With DFT (r2SCAN), we obtain for ZrTi3Mn2 [P4/mmm] a Fermi-level DOS projected onto Zr 4d orbitals (per eV per Zr atom) of 1.37, a Fermi-level DOS projected onto Ti 3d orbitals (per eV per Ti atom) of 0.65 and a Fermi-level DOS projected onto Mn 3d orbitals (per eV per Mn atom) of 0.87.
Calculations on Mo2IrB2 [Pnnm] with revTPSS yield a magnetic moment per atom of 0.00 μ_B/atom.
With r2SCAN+rVV10 with the gap of HSE06, with independent particles, we obtain for monoclinic Pb2As3O6Br [P21/m, No. 11] an optical constant k of the film at 248 nm of 0.27 and a film n at 248 nm of 2.89.
Calculations on tetragonal AuMnHf2 [P4/mmm, No. 123] with DFT (r2SCAN) yield a magnitude of C_Q(Mn) of 9.31 MHz and a highest nuclear quadrupole resonance frequency of manganese of 2.79 MHz.
Calculations on orthorhombic Cd4OS3 [Pmn21, No. 31] with r2SCAN+rVV10 yield a calculated electronic band gap of 1.11 eV.
With DFT (r2SCAN), we obtain for monoclinic PdIrGe2 [P21/m, No. 11] a density of states at the Fermi energy of 0.21 per eV per atom.
Calculations on orthorhombic Cu3SrS2O2 [Amm2, No. 38] with LDA+U yield a mean density of states in a window of roughly ±0.4 eV centred on E_F of 0.307 states/eV per atom.
With DFT (r2SCAN), we obtain for tetragonal Al2Cu2PdIrTi2 [P-4m2, No. 115] a Ti–Cu nearest-neighbor distance of 2.61 angstrom, a Ti–Ir nearest-neighbor distance of 2.61 angstrom, a Cu–Al nearest-neighbor distance of 2.63 angstrom, an Ir–Al nearest-neighbor distance of 2.63 angstrom and a Pd–Al nearest-neighbor distance of 2.63 angstrom.
Calculations on orthorhombic Li2NaAsO4 [Pmn21, No. 31] with DFT (r2SCAN) yield a phonon contribution to the Helmholtz free energy (T = 50 K) of 74 meV atom⁻¹, a phonon contribution to the Helmholtz free energy (T = 100 K) of 73 meV atom⁻¹, a phonon contribution to the Helmholtz free energy (T = 200 K) of 65 meV atom⁻¹, a phonon contribution to the Helmholtz free energy (T = 298 K) of 50 meV atom⁻¹, a phonon contribution to the Helmholtz free energy (T = 600 K) of -29 meV atom⁻¹ and a phonon contribution to the Helmholtz free energy (T = 1000 K) of -189 meV atom⁻¹.
Calculations on α-cristobalite SiO2 [P41212, No. 92] with DFT (r2SCAN) yield a specific heat at constant volume at 298 K of 0.733 J/(g K).
With DFT (r2SCAN), we obtain for rhombohedral ScCd3Rb2F12 [R-3m, No. 166] a Sc–F nearest-neighbor distance of 2.01 angstrom, a Cd–F nearest-neighbor distance of 2.15 angstrom and a Rb–F nearest-neighbor distance of 3.04 angstrom.
Calculations on tetragonal GaAuSc2 [P4/mmm, No. 123] with DFT (r2SCAN) yield a plasma frequency ω_p of 4.49 eV, a root mean square (RMS) electron velocity on the Fermi surface of 4.89 ×10⁵ m/s, a product of resistivity and mean free path of 12.5 ×10⁻¹⁶ Ω m², a smallest intraband plasma frequency of 4.35 eV, a maximum Drude plasma frequency of 4.75 eV and a resistivity × MFP along the best axis of 11.2 ×10⁻¹⁶ Ω m².
With r2SCAN+rVV10, we obtain for rhombohedral Bi2Te3 [R-3m, No. 166] a Bi root mean square displacement (1D RMSD) at 0 K of 0.038 angstrom and a Te root mean square displacement (1D RMSD) at 0 K of 0.041 angstrom.
Calculations on monoclinic SbTeSe [C2/m, No. 12] with r2SCAN+rVV10 yield a Sb–Se nearest-neighbor distance of 2.56 angstrom and a NN Te–Te separation of 2.80 angstrom.
Calculations on brucite MgO2H2 with SCAN yield a length of lattice vector a of 3.129 angstrom and a lattice parameter c of 4.636 angstrom. Experiment gives it a = 3.14, c = 4.76 Å (C6 type).
Calculations on a film of Ti3O(10-10) on TbN(100) with r2SCAN+rVV10 (remark: this method failed a lab check: work of separation) yield a work of interfacial separation of 3.71 J m⁻².